{"compound": "PdSb2S4", "space_group": "P21/c", "system": "n-type conduction", "method": "r²SCAN with spin–orbit coupling", "remark": "The undoped crystal's own electrons and holes change the coefficient by 10 μV/K or more up to 10¹⁹ per cm³ at 900 K, and the second set's often at heavier doping and lower temperature too. Those values hang on the gap, and on giving electrons and holes the same relaxation time. r2SCAN usually makes a gap too narrow. HSE06 gives these bands a gap of 1.40 eV", "Seebeck coefficient at 900 K and a carrier concentration of 1e+18 cm⁻³ [uV/K]": -120, "Seebeck coefficient at 900 K and a carrier concentration of 1e+19 cm⁻³ [uV/K]": -520, "Seebeck coefficient at 900 K and a carrier concentration of 1e+20 cm⁻³ [uV/K]": -358, "Seebeck coefficient at 900 K and a carrier concentration of 1e+21 cm⁻³ [uV/K]": -169}
{"compound": "Al2Te5", "space_group": "I4/m", "system": "n-type conduction", "method": "r²SCAN with spin–orbit coupling", "Seebeck coefficient at 900 K and a carrier concentration of 1e+18 cm⁻³ [uV/K]": -673, "Seebeck coefficient at 900 K and a carrier concentration of 1e+19 cm⁻³ [uV/K]": -485, "Seebeck coefficient at 900 K and a carrier concentration of 1e+20 cm⁻³ [uV/K]": -298, "Seebeck coefficient at 900 K and a carrier concentration of 1e+21 cm⁻³ [uV/K]": -140}
{"compound": "SnBa2Te3", "space_group": "C2/c", "system": "n-type conduction", "method": "r²SCAN with spin–orbit coupling", "Seebeck coefficient at 900 K and a carrier concentration of 1e+18 cm⁻³ [uV/K]": -683, "Seebeck coefficient at 900 K and a carrier concentration of 1e+19 cm⁻³ [uV/K]": -485, "Seebeck coefficient at 900 K and a carrier concentration of 1e+20 cm⁻³ [uV/K]": -290, "Seebeck coefficient at 900 K and a carrier concentration of 1e+21 cm⁻³ [uV/K]": -118}
{"compound": "Rb2As3", "space_group": "Fmmm", "system": "p-type conduction", "method": "r²SCAN with spin–orbit coupling", "remark": "The undoped crystal's own electrons and holes change the coefficient by 10 μV/K or more up to 10¹⁸ per cm³ at 600 K and up to 10¹⁹ at 900 K, and the second set's often at heavier doping and lower temperature too. Those values hang on the gap, and on giving electrons and holes the same relaxation time. r2SCAN usually makes a gap too narrow. HSE06 gives these bands a gap of 0.93 eV", "Seebeck coefficient at 900 K and a carrier concentration of 1e+18 cm⁻³ [uV/K]": 178, "Seebeck coefficient at 900 K and a carrier concentration of 1e+19 cm⁻³ [uV/K]": 352, "Seebeck coefficient at 900 K and a carrier concentration of 1e+20 cm⁻³ [uV/K]": 220, "Seebeck coefficient at 900 K and a carrier concentration of 1e+21 cm⁻³ [uV/K]": 75}
{"compound": "sulphotsumoite (Bi3Te2S)", "system": "n-type conduction", "method": "r²SCAN with spin–orbit coupling", "remark": "The undoped crystal's own electrons and holes change the coefficient by 10 μV/K or more up to 10²⁰ per cm³ at 300 K, up to 10²⁰ at 600 K and up to 10²¹ at 900 K, and the second set's often at heavier doping and lower temperature too. Those values, of which some even have their sign reversed, hang on the gap, and on giving electrons and holes the same relaxation time. r2SCAN usually makes a gap too narrow. HSE06 gives these bands a gap of 0.04 eV", "Seebeck coefficient at 900 K and a carrier concentration of 1e+20 cm⁻³ [uV/K]": -28, "Seebeck coefficient at 900 K and a carrier concentration of 1e+21 cm⁻³ [uV/K]": -78}
{"compound": "SnBeAsP", "space_group": "Cc", "system": "n-type conduction", "method": "r²SCAN with spin–orbit coupling", "remark": "The undoped crystal's own electrons and holes change the coefficient by 10 μV/K or more up to 10¹⁸ per cm³ at 900 K, and the second set's often at heavier doping and lower temperature too. Those values hang on the gap, and on giving electrons and holes the same relaxation time. r2SCAN usually makes a gap too narrow. HSE06 gives these bands a gap of 1.34 eV", "Seebeck coefficient at 900 K and a carrier concentration of 1e+18 cm⁻³ [uV/K]": -583, "Seebeck coefficient at 900 K and a carrier concentration of 1e+19 cm⁻³ [uV/K]": -425, "Seebeck coefficient at 900 K and a carrier concentration of 1e+20 cm⁻³ [uV/K]": -241, "Seebeck coefficient at 900 K and a carrier concentration of 1e+21 cm⁻³ [uV/K]": -123}
{"compound": "Y2GeTaN5", "space_group": "Cmc21", "system": "n-type conduction", "method": "HSE06 with spin–orbit coupling", "Seebeck coefficient at 900 K and a carrier concentration of 1e+18 cm⁻³ [uV/K]": -552, "Seebeck coefficient at 900 K and a carrier concentration of 1e+19 cm⁻³ [uV/K]": -358, "Seebeck coefficient at 900 K and a carrier concentration of 1e+20 cm⁻³ [uV/K]": -175}
{"compound": "rock-salt potassium iodide", "system": "p-type conduction", "method": "HSE06 with spin–orbit coupling", "Seebeck coefficient at 900 K and a carrier concentration of 1e+18 cm⁻³ [uV/K]": 760, "Seebeck coefficient at 900 K and a carrier concentration of 1e+19 cm⁻³ [uV/K]": 562, "Seebeck coefficient at 900 K and a carrier concentration of 1e+20 cm⁻³ [uV/K]": 365, "Seebeck coefficient at 900 K and a carrier concentration of 1e+21 cm⁻³ [uV/K]": 181}
{"compound": "SmB3O6", "space_group": "C2/c", "system": "holes", "method": "hybrid DFT (HSE06)", "Seebeck coefficient at 900 K and a carrier concentration of 1e+18 cm⁻³ [uV/K]": 784, "Seebeck coefficient at 900 K and a carrier concentration of 1e+19 cm⁻³ [uV/K]": 586, "Seebeck coefficient at 900 K and a carrier concentration of 1e+20 cm⁻³ [uV/K]": 389, "Seebeck coefficient at 900 K and a carrier concentration of 1e+21 cm⁻³ [uV/K]": 197}
{"compound": "Al2ZnTe3Se", "space_group": "P1", "system": "n-type conduction", "method": "HSE06 with spin–orbit coupling", "Seebeck coefficient at 900 K and a carrier concentration of 1e+18 cm⁻³ [uV/K]": -554, "Seebeck coefficient at 900 K and a carrier concentration of 1e+19 cm⁻³ [uV/K]": -361, "Seebeck coefficient at 900 K and a carrier concentration of 1e+20 cm⁻³ [uV/K]": -200, "Seebeck coefficient at 900 K and a carrier concentration of 1e+21 cm⁻³ [uV/K]": -104}
{"compound": "calcium pyrotantalate", "space_group": "Cmc21", "system": "n-type conduction", "method": "r²SCAN with spin–orbit coupling", "Seebeck coefficient at 900 K and a carrier concentration of 1e+18 cm⁻³ [uV/K]": -614, "Seebeck coefficient at 900 K and a carrier concentration of 1e+19 cm⁻³ [uV/K]": -417, "Seebeck coefficient at 900 K and a carrier concentration of 1e+20 cm⁻³ [uV/K]": -223, "Seebeck coefficient at 900 K and a carrier concentration of 1e+21 cm⁻³ [uV/K]": -80}
{"compound": "inverse spinel zinc orthostannate", "space_group": "Imma", "system": "n-type conduction", "method": "r²SCAN with spin–orbit coupling", "Seebeck coefficient at 900 K and a carrier concentration of 1e+18 cm⁻³ [uV/K]": -458, "Seebeck coefficient at 900 K and a carrier concentration of 1e+19 cm⁻³ [uV/K]": -264, "Seebeck coefficient at 900 K and a carrier concentration of 1e+20 cm⁻³ [uV/K]": -102}
{"compound": "neodymium antimonide", "space_group": "Fm-3m", "system": "p-type conduction", "method": "hybrid DFT (HSE06)", "Seebeck coefficient at 900 K and a carrier concentration of 1e+18 cm⁻³ [uV/K]": -9, "Seebeck coefficient at 900 K and a carrier concentration of 1e+19 cm⁻³ [uV/K]": -9, "Seebeck coefficient at 900 K and a carrier concentration of 1e+20 cm⁻³ [uV/K]": -7, "Seebeck coefficient at 900 K and a carrier concentration of 1e+21 cm⁻³ [uV/K]": 22}
{"compound": "SnAgSeF", "space_group": "P4/nmm", "system": "n-type conduction", "method": "r²SCAN with spin–orbit coupling", "remark": "The undoped crystal's own electrons and holes change the coefficient by 10 μV/K or more up to 10¹⁸ per cm³ at 900 K, and the second set's often at heavier doping and lower temperature too. Those values hang on the gap, and on giving electrons and holes the same relaxation time. r2SCAN usually makes a gap too narrow. HSE06 gives these bands a gap of 1.60 eV", "Seebeck coefficient at 900 K and a carrier concentration of 1e+18 cm⁻³ [uV/K]": -681, "Seebeck coefficient at 900 K and a carrier concentration of 1e+19 cm⁻³ [uV/K]": -539, "Seebeck coefficient at 900 K and a carrier concentration of 1e+20 cm⁻³ [uV/K]": -342, "Seebeck coefficient at 900 K and a carrier concentration of 1e+21 cm⁻³ [uV/K]": -152}
{"compound": "SiSeS", "space_group": "C2/m", "system": "p-type conduction", "method": "HSE06 with spin–orbit coupling", "Seebeck coefficient at 900 K and a carrier concentration of 1e+18 cm⁻³ [uV/K]": 737, "Seebeck coefficient at 900 K and a carrier concentration of 1e+19 cm⁻³ [uV/K]": 538, "Seebeck coefficient at 900 K and a carrier concentration of 1e+20 cm⁻³ [uV/K]": 341, "Seebeck coefficient at 900 K and a carrier concentration of 1e+21 cm⁻³ [uV/K]": 148}
{"compound": "Li5NCl2", "space_group": "R-3m", "system": "p-type conduction", "method": "HSE06 with spin–orbit coupling", "Seebeck coefficient at 900 K and a carrier concentration of 1e+18 cm⁻³ [uV/K]": 723, "Seebeck coefficient at 900 K and a carrier concentration of 1e+19 cm⁻³ [uV/K]": 525, "Seebeck coefficient at 900 K and a carrier concentration of 1e+20 cm⁻³ [uV/K]": 327, "Seebeck coefficient at 900 K and a carrier concentration of 1e+21 cm⁻³ [uV/K]": 132}
{"compound": "AlHo3C", "space_group": "Pm-3m", "system": "n-type conduction", "method": "hybrid DFT (HSE06)", "Seebeck coefficient at 900 K and a carrier concentration of 1e+18 cm⁻³ [uV/K]": -25, "Seebeck coefficient at 900 K and a carrier concentration of 1e+19 cm⁻³ [uV/K]": -26, "Seebeck coefficient at 900 K and a carrier concentration of 1e+20 cm⁻³ [uV/K]": -39, "Seebeck coefficient at 900 K and a carrier concentration of 1e+21 cm⁻³ [uV/K]": -69}
{"compound": "GeAsS", "space_group": "Pnna", "system": "n-type conduction", "method": "HSE06 with spin–orbit coupling", "Seebeck coefficient at 900 K and a carrier concentration of 1e+18 cm⁻³ [uV/K]": -704, "Seebeck coefficient at 900 K and a carrier concentration of 1e+19 cm⁻³ [uV/K]": -505, "Seebeck coefficient at 900 K and a carrier concentration of 1e+20 cm⁻³ [uV/K]": -309, "Seebeck coefficient at 900 K and a carrier concentration of 1e+21 cm⁻³ [uV/K]": -125}
{"compound": "strontium germanate", "space_group": "C2/c", "system": "n-type conduction", "method": "HSE06 with spin–orbit coupling", "Seebeck coefficient at 900 K and a carrier concentration of 1e+18 cm⁻³ [uV/K]": -525, "Seebeck coefficient at 900 K and a carrier concentration of 1e+19 cm⁻³ [uV/K]": -329, "Seebeck coefficient at 900 K and a carrier concentration of 1e+20 cm⁻³ [uV/K]": -149}
{"compound": "ZrSnO3", "space_group": "R-3", "system": "holes", "method": "HSE06 with spin–orbit coupling", "Seebeck coefficient at 900 K and a carrier concentration of 1e+18 cm⁻³ [uV/K]": 564, "Seebeck coefficient at 900 K and a carrier concentration of 1e+19 cm⁻³ [uV/K]": 366, "Seebeck coefficient at 900 K and a carrier concentration of 1e+20 cm⁻³ [uV/K]": 181, "Seebeck coefficient at 900 K and a carrier concentration of 1e+21 cm⁻³ [uV/K]": 52}
{"compound": "Sm2O2Se", "space_group": "P-3m1", "system": "p-type conduction", "method": "r²SCAN with spin–orbit coupling", "Seebeck coefficient at 900 K and a carrier concentration of 1e+18 cm⁻³ [uV/K]": 648, "Seebeck coefficient at 900 K and a carrier concentration of 1e+19 cm⁻³ [uV/K]": 451, "Seebeck coefficient at 900 K and a carrier concentration of 1e+20 cm⁻³ [uV/K]": 259, "Seebeck coefficient at 900 K and a carrier concentration of 1e+21 cm⁻³ [uV/K]": 109}
{"compound": "NbP2", "space_group": "C2/m", "system": "holes", "method": "r²SCAN with spin–orbit coupling", "remark": "The undoped crystal's own electrons and holes change the coefficient by 10 μV/K or more up to 10²⁰ per cm³ at 300 K, up to 10²¹ at 600 K and up to 10²¹ at 900 K, and the second set's often at heavier doping and lower temperature too. Those values, of which some even have their sign reversed, hang on the overlap, and on giving electrons and holes the same relaxation time. r2SCAN can close a real gap. HSE06 gives these bands no gap", "Seebeck coefficient at 900 K and a carrier concentration of 1e+18 cm⁻³ [uV/K]": -3, "Seebeck coefficient at 900 K and a carrier concentration of 1e+19 cm⁻³ [uV/K]": -1, "Seebeck coefficient at 900 K and a carrier concentration of 1e+20 cm⁻³ [uV/K]": 19, "Seebeck coefficient at 900 K and a carrier concentration of 1e+21 cm⁻³ [uV/K]": 75}
{"compound": "Mg3N2", "space_group": "Ia-3", "system": "holes", "method": "HSE06 with spin–orbit coupling", "Seebeck coefficient at 900 K and a carrier concentration of 1e+18 cm⁻³ [uV/K]": 875, "Seebeck coefficient at 900 K and a carrier concentration of 1e+19 cm⁻³ [uV/K]": 676, "Seebeck coefficient at 900 K and a carrier concentration of 1e+20 cm⁻³ [uV/K]": 478, "Seebeck coefficient at 900 K and a carrier concentration of 1e+21 cm⁻³ [uV/K]": 280}